First-principles data

PET-OMAD-S (machine-learned potential) run on MgZnO2 (No. 25) finished: unit cell volume = 114.5 Å³, number of formula units Z = 3, volume per atom = 9.543 Å³